Formula; Space group; System; Theory; Remark; Result
Ca0.125Y0.875TiO3; Pnma; chemically disordered alloy; r2SCAN+U; -; "E_mix 1.3 meV/atom; regular solution parameter Ω 0.058 eV per shared site; net spin magnetic moment per atom 0.18 Bohr magnetons per atom; theoretical density 5.12 g/cm3; volume in excess of the Vegard's law prediction 0.1 %"
Zn0.364Mg0.636Te; P63mc; chemically disordered alloy; r2SCAN+rVV10; -; "E_mix 14.4 meV/atom; regular solution parameter Ω 0.124 eV per shared site; theoretical density 4.41 g/cm3; volume in excess of the Vegard's law prediction 0.0 %"
Nb1.5Ni1.5P; I-4; chemically disordered alloy; r2SCAN; The cell didn't keep the structure that is given, since its atoms moved up to 1.6 Å from their sites, so its values are those of a distorted form; "E_mix 57.9 meV/atom; regular solution parameter Ω 0.309 eV per shared site; theoretical density 7.77 g/cm3; volume in excess of the Vegard's law prediction 3.6 %"
Mo0.5Nb0.5Se2; R3m; random alloy; r2SCAN+rVV10; -; "E_mix 9.6 meV/atom; regular solution parameter Ω 0.116 eV per shared site; net spin magnetic moment per atom 0.01 Bohr magnetons per atom; theoretical density 6.56 g/cm3; volume in excess of the Vegard's law prediction -1.3 %"